crystal	space group	method	result
CsTlSnBr6	P42/mmc	HSEsol	unit-cell volume 595.6 Å³; number of atoms in the cell 18
TiAu₄Zn₃	No. 123	AM05	unit cell volume 124.6 Å³; number of formula units Z 1
InAl₃N₄	No. 8	PET-OMAD-S (machine-learned potential)	volume of the conventional unit cell (16 atoms) 186.4 Å³
Ca4BiSeSI	I-4m2	DFT-HSE06	unit cell volume (16 atoms) 476.5 Å³